Calculated properties

formula	theory	shortest distance across [Å]	interface dipole [eV]
R-3m Bi3Se4(0001) on P63mc BeO(10-10)	r²SCAN+rVV10	2.89	-0.25
Im-3m Ta(100) on R-3c Ga2O3(01-12)	r²SCAN+rVV10	2.03	-0.137
TiSi2(021) [Cmcm]/monoclinic SrAl4O7(110) junction	r²SCAN+rVV10	1.70	2.20
cubic ScAs(100)/hexagonal MoSe2(0001) junction	r²SCAN+rVV10	3.52	-0.06
L12 VRh3(100)/orthorhombic Bi2GeO5(100) junction	r²SCAN+rVV10	1.86	-0.41
MAX-phase Ti2AlN(0001)/tetragonal ZrO2(001) junction	r²SCAN+rVV10	2.05	1.02
P63/mmc Sr(0001) on P21/m HfSe3(001)	r²SCAN+rVV10	2.99	-2.11
Fm-3m HoS(100) on Pnma BaH2(100)	r²SCAN+rVV10	2.09	0.14
P6/mmm YCu5(0001) on R-3 YI3(0001)	r²SCAN+rVV10	2.81	0.812
cubic Nb3Sn(111)/trigonal SrZn2As2(0001) junction	r²SCAN+rVV10	2.59	-0.594
body-centered tetragonal In(101)/β-NaN3(01-12) junction	r²SCAN+rVV10	2.86	0.68
tetragonal Ni3P(101)/orthorhombic SrCaSi(100) junction	r²SCAN+rVV10	2.30	2.59